Simulation summary

When PaBa2N3 [C2/m, #12] is calculated with r2SCAN shifted to the HSE06 gap, the computed onset above band gap is 0.51 eV, the onset of direct absorption at 10 per μm is 2.64 eV, the direct absorption at 589 nm is 8.3 per μm and the efficiency of an ideal solar cell 0.5 μm thick by direct absorption is 19.5 %.
We ran r2SCAN+U shifted to the HSE06 gap on Mn2O3 (manganese sesquioxide) [C2/c, #15] and found that its computed onset above band gap is 0.09 eV, its onset of direct absorption at 10 per μm is 2.87 eV, its direct absorption at 589 nm is 0.00 per μm and its efficiency of an ideal solar cell 0.5 μm thick by direct absorption is 10.5 %.
When PaPm3Rb3S8 [R-3m, #166] is calculated with r2SCAN+rVV10 shifted to the HSE06 gap (remark: 4f levels left out), the computed onset above band gap is 0.25 eV, the onset of direct absorption at 10 per μm is 4.52 eV, the direct absorption at 589 nm is 4.0 per μm and the efficiency of an ideal solar cell 0.5 μm thick by direct absorption is 16.8 %.
We ran r2SCAN+rVV10 shifted to the HSE06 gap on FeCdCl14 [P1, #1] and found that its computed onset above band gap is 0.02 eV, its onset of direct absorption at 10 per μm is 0.79 eV and its efficiency of an ideal solar cell 0.5 μm thick by direct absorption is 22.8 %.
When Cr2Ti3V(PO4)6 [P1] is calculated with r2SCAN+U shifted to the HSE06 gap, the computed onset above band gap is 0.00 eV, the onset of direct absorption at 10 per μm is 1.66 eV, the direct absorption at 589 nm is 0.85 per μm and the efficiency of an ideal solar cell 0.5 μm thick by direct absorption is 22.1 %.
We ran r2SCAN+rVV10 shifted to the HSE06 gap on HfNAt [Pmmn, #59] and found that its computed onset above band gap is 0.57 eV, its onset of direct absorption at 10 per μm is 3.54 eV, its direct absorption at 589 nm is 0.52 per μm and its efficiency of an ideal solar cell 0.5 μm thick by direct absorption is 13.3 %.
When NdYCl3 [C2/m] is calculated with r2SCAN+rVV10 shifted to the HSE06 gap (remark: 4f levels left out), the computed onset above band gap is 0.13 eV, the onset of direct absorption at 10 per μm is 1.40 eV, the direct absorption at 589 nm is 32 per μm and the efficiency of an ideal solar cell 0.5 μm thick by direct absorption is 28.6 %.
When AgCs2F4 [Cmce, #64] is calculated with r2SCAN shifted to the HSE06 gap, the computed onset above band gap is 0.46 eV, the onset of direct absorption at 10 per μm is 2.88 eV, the direct absorption at 589 nm is 0.00 per μm and the efficiency of an ideal solar cell 0.5 μm thick by direct absorption is 5.0 %.
We ran r2SCAN+rVV10 shifted to the HSE06 gap on Ba2MgAs2 [Ibam] and found that its computed onset above band gap is 0.07 eV, its onset of direct absorption at 10 per μm is 2.31 eV, its direct absorption at 589 nm is 5.8 per μm and its efficiency of an ideal solar cell 0.5 μm thick by direct absorption is 29.4 %.
When AgRb2Br3Cl [Amm2, #38] is calculated with r2SCAN+rVV10 shifted to the HSE06 gap, the computed onset above band gap is 0.09 eV, the onset of direct absorption at 10 per μm is 1.38 eV, the direct absorption at 589 nm is 0.00 per μm and the efficiency of an ideal solar cell 0.5 μm thick by direct absorption is 21.9 %.
When Sr3B2N4 [Immm] is calculated with r2SCAN shifted to the HSE06 gap, the computed onset above band gap is 0.59 eV, the onset of direct absorption at 10 per μm is 4.23 eV, the direct absorption at 589 nm is 0.00 per μm and the efficiency of an ideal solar cell 0.5 μm thick by direct absorption is 2.8 %.
When HfNiAsO6 [P42nm, #102] is calculated with r2SCAN+U shifted to the HSE06 gap, the computed onset above band gap is 0.14 eV, the onset of direct absorption at 10 per μm is 1.68 eV, the direct absorption at 589 nm is 40 per μm and the efficiency of an ideal solar cell 0.5 μm thick by direct absorption is 26.7 %.
When HfYLiS4 [Imma, #74] is calculated with r2SCAN shifted to the HSE06 gap, the computed onset above band gap is 0.29 eV, the onset of direct absorption at 10 per μm is 3.32 eV, the direct absorption at 589 nm is 0.00 per μm and the efficiency of an ideal solar cell 0.5 μm thick by direct absorption is 11.4 %.
When defect chalcopyrite HgIn2Te4 [I-4] is calculated with r2SCAN shifted to the HSE06 gap + SOC, the computed onset above band gap is 0.17 eV, the onset of direct absorption at 10 per μm is 2.12 eV, the direct absorption at 589 nm is 8.8 per μm and the efficiency of an ideal solar cell 0.5 μm thick by direct absorption is 27.7 %.
When Bi2Sr3BaO [I4mm, #107] is calculated with r2SCAN+rVV10 shifted to the HSE06 gap, the computed onset above band gap is 0.03 eV, the onset of direct absorption at 10 per μm is 2.16 eV, the direct absorption at 589 nm is 8.9 per μm and the efficiency of an ideal solar cell 0.5 μm thick by direct absorption is 31.8 %.
When VLiN2 [I-42d, #122] is calculated with r2SCAN shifted to the HSE06 gap, the computed onset above band gap is 0.42 eV, the onset of direct absorption at 10 per μm is 2.78 eV, the direct absorption at 589 nm is 0.00 per μm and the efficiency of an ideal solar cell 0.5 μm thick by direct absorption is 7.4 %.
When C14H20CoN8O8 [P-1, #2] is calculated with r2SCAN+rVV10 shifted to the HSE06 gap, the computed onset above band gap is 0.05 eV, the onset of direct absorption at 10 per μm is 4.51 eV, the direct absorption at 589 nm is 0.00 per μm and the efficiency of an ideal solar cell 0.5 μm thick by direct absorption is 7.5 %.
When CuSr2O2ICl [I4mm, #107] is calculated with r2SCAN+rVV10 shifted to the HSE06 gap, the computed onset above band gap is 0.01 eV, the onset of direct absorption at 10 per μm is 2.80 eV, the direct absorption at 589 nm is 0.00 per μm and the efficiency of an ideal solar cell 0.5 μm thick by direct absorption is 9.0 %.
When NbRb3Po2Se2 [Fmm2, #42] is calculated with r2SCAN shifted to the HSE06 gap + SOC, the computed onset above band gap is 0.03 eV, the onset of direct absorption at 10 per μm is 2.16 eV, the direct absorption at 589 nm is 9.0 per μm and the efficiency of an ideal solar cell 0.5 μm thick by direct absorption is 30.4 %.
We ran r2SCAN+U+rVV10 shifted to the HSE06 gap on Fe2MnI8 [C2/m, #12] and found that its computed onset above band gap is 0.06 eV, its onset of direct absorption at 10 per μm is 2.30 eV, its direct absorption at 589 nm is 1.5 per μm and its efficiency of an ideal solar cell 0.5 μm thick by direct absorption is 19.5 %.
We ran r2SCAN+U shifted to the HSE06 gap on trirutile Fe2LiF6 [P42nm, #102] and found that its computed onset above band gap is 0.03 eV, its direct absorption at 589 nm is 0.00 per μm and its efficiency of an ideal solar cell 0.5 μm thick by direct absorption is 6.3 %.
We ran r2SCAN shifted to the HSE06 gap on Pu2ScNa3S6 [C2/m, #12] and found that its computed onset above band gap is 0.05 eV, its onset of direct absorption at 10 per μm is 3.15 eV, its direct absorption at 589 nm is 0.00 per μm and its efficiency of an ideal solar cell 0.5 μm thick by direct absorption is 11.8 %.
We ran r2SCAN shifted to the HSE06 gap on TiAlMgS4 [Imma, #74] and found that its computed onset above band gap is 0.14 eV, its onset of direct absorption at 10 per μm is 2.37 eV, its direct absorption at 589 nm is 3.2 per μm and its efficiency of an ideal solar cell 0.5 μm thick by direct absorption is 22.8 %.
When MnTi5P6O24 [P1, #1] is calculated with r2SCAN+U shifted to the HSE06 gap, the computed onset above band gap is 0.01 eV, the onset of direct absorption at 10 per μm is 1.38 eV, the direct absorption at 589 nm is 1.8 per μm and the efficiency of an ideal solar cell 0.5 μm thick by direct absorption is 20.9 %.
When ZnCuCsTe2 [Cmme, #67] is calculated with r2SCAN+rVV10 shifted to the HSE06 gap, the computed onset above band gap is 0.30 eV, the onset of direct absorption at 10 per μm is 3.12 eV, the direct absorption at 589 nm is 0.00 per μm and the efficiency of an ideal solar cell 0.5 μm thick by direct absorption is 7.2 %.
When InBiSe3 [Pnma, #62] is calculated with r2SCAN shifted to the HSE06 gap + SOC, the computed onset above band gap is 0.22 eV, the onset of direct absorption at 10 per μm is 1.92 eV, the direct absorption at 589 nm is 16 per μm and the efficiency of an ideal solar cell 0.5 μm thick by direct absorption is 25.2 %.
When SnZrS3 [Pnma, #62] is calculated with r2SCAN+rVV10 shifted to the HSE06 gap, the computed onset above band gap is 0.33 eV, the onset of direct absorption at 10 per μm is 2.60 eV, the direct absorption at 589 nm is 2.3 per μm and the efficiency of an ideal solar cell 0.5 μm thick by direct absorption is 22.6 %.
We ran r2SCAN+rVV10 shifted to the HSE06 gap on AuS2Br [C2221, #20] and found that its computed onset above band gap is 0.08 eV, its onset of direct absorption at 10 per μm is 1.82 eV, its direct absorption at 589 nm is 22 per μm and its efficiency of an ideal solar cell 0.5 μm thick by direct absorption is 29.4 %.
We ran r2SCAN shifted to the HSE06 gap on OsBaF6 [R-3, #148] and found that its computed onset above band gap is 0.07 eV, its onset of direct absorption at 10 per μm is 2.36 eV, its direct absorption at 589 nm is 0.00 per μm and its efficiency of an ideal solar cell 0.5 μm thick by direct absorption is 4.2 %.
When Na3NpZr2N6 [C2/m] is calculated with r2SCAN shifted to the HSE06 gap, the computed onset above band gap is 0.10 eV, the onset of direct absorption at 10 per μm is 2.57 eV, the direct absorption at 589 nm is 2.4 per μm and the efficiency of an ideal solar cell 0.5 μm thick by direct absorption is 18.0 %.
We ran r2SCAN shifted to the HSE06 gap on CeDyS3 [Pnma] (remark: 4f levels left out) and found that its computed onset above band gap is 0.08 eV, its onset of direct absorption at 10 per μm is 3.57 eV, its direct absorption at 589 nm is 8.1 per μm and its efficiency of an ideal solar cell 0.5 μm thick by direct absorption is 28.2 %.
When Al2AgTe3I [Cm, #8] is calculated with r2SCAN+rVV10 shifted to the HSE06 gap, the computed onset above band gap is 0.41 eV, the onset of direct absorption at 10 per μm is 3.44 eV, the direct absorption at 589 nm is 0.18 per μm and the efficiency of an ideal solar cell 0.5 μm thick by direct absorption is 12.5 %.